r2SCAN+rVV10 predicts that InScK₂Se₄ (P2/m) has a total magnetic moment per formula unit of 0.00 μB.